First-principles data

DFT-r2SCAN predicts that BeGeN<sub>2</sub> in Pna2<sub>1</sub> (temperature: 300, carriers: holes, doping: 19) has a longitudinal elastic modulus (AMSET input) of 418 GPa.
DFT-r2SCAN gives CaCe(BO<sub>3</sub>)<sub>2</sub> in R-3 a volume of 12 Å³ per atom.
r2SCAN with hybrid band edges predicts that amorphous Dy<sub>0.6</sub>Si<sub>0.4</sub>O<sub>1.24</sub>N<sub>0.31</sub> in contact with GaN (remark: a learned potential made the glass; this method failed a lab check: barrier for electrons; 4f levels left out) has an electron barrier from GaN into Dy<sub>0.6</sub>Si<sub>0.4</sub>O<sub>1.24</sub>N<sub>0.31</sub> of 1.945 eV.
r2SCAN+rVV10 predicts that Ba<sub>3</sub>Al<sub>2</sub>As<sub>4</sub> in Pnma has a ratio of bulk modulus to shear modulus of 1.72, a compressional wave velocity of 3.94 km s⁻¹, a S-wave velocity V<sub>S</sub> of 2.26 km s⁻¹, a Debye-averaged speed of sound of 2.51 km s⁻¹, a T<sub>D</sub> of 243 K and a minimum lattice thermal conductivity of 0.50 W/mK.
DFT-r2SCAN gives SrAg<sub>2</sub>F<sub>4</sub> in Cmmm a calculated energy gap of 1.6 eV.
r2SCAN+rVV10 predicts that Cs2RbYBr6 in Fm-3m has a volume of 42 Å³ per atom.
DFT-r2SCAN predicts that ZrNb<sub>2</sub>Al in P4/mmm has an electronic density of states at the Fermi level N(E<sub>F</sub>) of 0.97 per eV per atom.
DFT-r2SCAN gives Chevrel-phase KMo<sub>6</sub>S<sub>8</sub> an electric field gradient V<sub>zz</sub> at K of -2.83 ×10²¹ V/m², a K quadrupolar asymmetry parameter η<sub>Q</sub> of 0.00, a magnitude of C<sub>Q</sub>(K) of 4.13 MHz, a frequency of the uppermost K NQR line of 2.07 MHz, an electric field gradient V<sub>zz</sub> at Mo of -2.19 ×10²¹ V/m² and a Mo quadrupolar asymmetry parameter η<sub>Q</sub> of 0.50.
r2SCAN+rVV10 gives BaMg<sub>2</sub>As<sub>2</sub> in Fddd an effective electron mass in the a direction of 0.16 mₑ, an electron mass parallel to the c-axis of 0.51 mₑ and an effective electron mass in the b direction of 0.79 mₑ.
r2SCAN+rVV10 predicts that Rb<sub>3</sub>PrTm<sub>2</sub>Te<sub>6</sub> in C2/m (remark: 4f levels left out) has an energy above the convex hull of 4 meV atom⁻¹ and a crystallographic density D<sub>x</sub> of 5.61 g/cm3.
DFT-HSE06 predicts that the Sn self-interstitial in Ba<sub>4</sub>Sn<sub>3</sub>O<sub>10</sub> in I4/mmm has a (4+/2+) CTL above the VBM of 1.87 eV, a (4+/2+) CTL below the CBM of 1.26 eV, a (2+/+) CTL above the VBM of 3.06 eV, a (2+/+) CTL below the CBM of 0.06 eV, a (+/0) CTL above the VBM of 3.11 eV and a (+/0) CTL below the CBM of 0.01 eV.
r2SCAN+rVV10 predicts that Al<sub>2</sub>Ge<sub>3</sub>Se<sub>2</sub>(11-23) in R-3m has an E<sub>surf</sub> of 1.0 J/m².
DFT-r2SCAN gives Eu3Cu8Sn4 in P63mc a first-neighbor distance r(Cu–Cu) of 2.48 Å, a Cu–Sn nearest-neighbor distance of 2.66 Å and a Eu–Cu nearest-neighbor distance of 3.20 Å.
Boltzmann equation in r2SCAN gives B1 strontium monotelluride a ratio of coherence conductivity κ<sub>c</sub> to total lattice thermal conductivity κ<sub>L</sub> at 300 K (BTE with the r2SCAN functional) of 0.00 %, an anisotropy factor κ<sub>lat</sub>(max)/κ<sub>lat</sub>(min) at T = 300 K from the BTE with the r2SCAN meta-GGA of 1.00, a r2SCAN BTE phonon thermal conductivity κ<sub>ph</sub> in the direction of poorest heat conduction at 300 K of 9.95 W/mK, a ⟨Γ/ω⟩ (phonon BTE, r2SCAN, 300 K) of 0.90 % and a r2SCAN direction-averaged lattice thermal conductivity κ<sub>L</sub> at 300 K of 9.95 W/mK.
r2SCAN+rVV10 gives BAsO3 in P-1 a crystallographic density D<sub>x</sub> of 3.43 g/cm3 and an atomisation energy per atom of 5.43 eV per atom.
DFT-r2SCAN predicts that La<sub>3</sub>Cu<sub>4</sub>Zn<sub>4</sub> in Immm has a C<sub>44</sub> of 21.3 GPa, a C<sub>55</sub> of 6.8 GPa and a C<sub>66</sub> of 4.3 GPa.
DFT-HSE06 gives BaLaTi2O6 in P4/mmm a maximum absolute site-projected moment within Ti spheres of 0.27 Bohr magnetons.
DFT-r2SCAN gives BaPd<sub>5</sub>Si<sub>2</sub> in Immm an average volume of barium atoms by Bader partitioning of 24.2 Å³, an average volume of palladium atoms by Bader partitioning of 19.0 Å³ and an average volume of silicon atoms by Bader partitioning of 12.5 Å³.
DFT-r2SCAN gives Sr<sub>2</sub>NiAgP<sub>2</sub> in P-6m2 a calculated energy gap of 0.0 eV.
DFT-r2SCAN predicts that YMnAl<sub>4</sub> in Pmma has a formation energy per atom of -0.4 eV per atom.
DFT-r2SCAN predicts that HoCoC<sub>2</sub> in Amm2 has a slope of ω(P) for the highest-energy phonon of 3.4 cm-1/GPa, a mode gamma of the highest-energy phonon of 0.45, a min. Grüneisen γ (modes ≥ 50 cm-1) of 0.45 and an incompressibility of 176 GPa.
PBEsol+DMFT predicts that CoNiCu<sub>3</sub>(110) in I4mm (slab thickness = 3.5 Å) has a max. long-lived d moment (PM state) of 1.652 Bohr magnetons and a maximum equal-time d-shell moment of 1.867 Bohr magnetons.
r2SCAN+U gives VSbO<sub>2</sub>Br in P2<sub>1</sub>/m a m<sub>h</sub>* (∥ b) of 5.7 mₑ.
r2SCAN+rVV10 shifted to the HSE06 gap gives Cd2AsCl2 in P21/c a calculated absorption edge offset above E<sub>g</sub> of 0.57 eV, an optical absorption edge at 10 μm⁻¹ (direct transitions only) of 3.23 eV, an absorption coefficient at 589 nm from direct transitions of 0.058 per μm and an ideal PCE at 0.5 μm absorber thickness (direct transitions only) of 11.8 %.